DFT results

We ran r2SCAN+rVV10 with HSE06 band edges on rhombohedral RbYS2 (10-14) covered by cubic SrS (100) and found that its ΔEv (SrS relative to RbYS2) is -0.158 eV and its ΔEc (SrS relative to RbYS2) is 0.0378 eV.
When cubic GaAs (110) covered by cubic PbTiO3 (110) is calculated with r2SCAN+rVV10 with HSE06 band edges, the ΔEv (PbTiO3 relative to GaAs) is -2.32 eV and the ΔEc (PbTiO3 relative to GaAs) is -0.916 eV.
We ran r2SCAN+rVV10 with HSE06 band edges on fluorite-type HgF2 (110) covered by tetragonal InGaSb2 (100) [zincblende (110)] and found that its ΔEv (InGaSb2 relative to HgF2) is 2.82 eV and its ΔEc (InGaSb2 relative to HgF2) is 0.45 eV.
When Pnma LaScO3(001) on I-42d CuInSe2(110) is calculated with r2SCAN+rVV10 with HSE06 band edges, the ΔEv (LaScO3 relative to CuInSe2) is -2.18 eV and the ΔEc (LaScO3 relative to CuInSe2) is 2.92 eV.